Computed values

## NbSeS in Cm
r2SCAN, from the optical spectrum results
Drude plasma energy ħω_p: 1.92 eV

## MgAlSi in Pnma
r2SCAN, from the optical spectrum results
Drude plasma energy ħω_p: 5.72 eV

## TiSeCl in Pmmn
r2SCAN, from the optical spectrum results
Drude plasma energy ħω_p: 3.37 eV

## ScAl2 in P63/mmc
r2SCAN, from the optical spectrum results
Drude plasma energy ħω_p: 4.06 eV

## BiPtS in Imma
r2SCAN, from the optical spectrum results
Drude plasma energy ħω_p: 6.12 eV

## Hf4TiN5 in R-3m
r2SCAN+rVV10, from the optical spectrum results
Drude plasma energy ħω_p: 7.54 eV

## MgPd2Sn in Fm-3m
r2SCAN, from the optical spectrum results
Drude plasma energy ħω_p: 7.56 eV

## ScHfN2 in P63/mmc
r2SCAN, from the optical spectrum results
Drude plasma energy ħω_p: 4.33 eV

## MgAg6Sn in P-6m2
r2SCAN, from the optical spectrum results
Drude plasma energy ħω_p: 6.83 eV

## Pd2CuSn in I4/mmm
r2SCAN, from the optical spectrum results
Drude plasma energy ħω_p: 7.78 eV

## BaCu in P63/mmc
r2SCAN+rVV10, from the optical spectrum results
Drude plasma energy ħω_p: 2.88 eV

## Na2Li4Au3In3 in I-4m2
r2SCAN, from the optical spectrum results
Drude plasma energy ħω_p: 6.31 eV

## Na2Ta2O5 in P42/mmc
r2SCAN, from the optical spectrum results
Drude plasma energy ħω_p: 3.78 eV

## Mg2B3C in Pmm2
r2SCAN, from the optical spectrum results
Drude plasma energy ħω_p: 6.04 eV

## MgCuGe in Pnma
r2SCAN+rVV10, from the optical spectrum results
Drude plasma energy ħω_p: 4.97 eV

## Y2CdH2 in I4/mmm, wavelength: 633, thickness: 10
r2SCAN, from the optical spectrum results
Drude plasma energy ħω_p: 3.99 eV

## Pd15P2 in R-3
r2SCAN, from the optical spectrum results
Drude plasma energy ħω_p: 3.12 eV

## LuRh3 in Pm-3m
r2SCAN+rVV10, from the optical spectrum results
Drude plasma energy ħω_p: 5.93 eV

## NaPt3B2 in P6/mmm
r2SCAN, from the optical spectrum results
Drude plasma energy ħω_p: 5.60 eV

## KCu4As2 in R-3m, wavelength: 633, thickness: 10
r2SCAN+rVV10, from the optical spectrum results
Drude plasma energy ħω_p: 4.04 eV

## NiP3 in Im-3, wavelength: 633, thickness: 10
r2SCAN, from the optical spectrum results
Drude plasma energy ħω_p: 2.66 eV

## BaPdGe3 in I4mm
r2SCAN, from the optical spectrum results
Drude plasma energy ħω_p: 5.00 eV

## Cu4Te3Se in Pmm2
r2SCAN+rVV10, from the optical spectrum results
Drude plasma energy ħω_p: 4.38 eV

## Sr2ThS3 in P-3m1, wavelength: 633, thickness: 200
PBEsol, from the optical spectrum results
Drude plasma energy ħω_p: 2.71 eV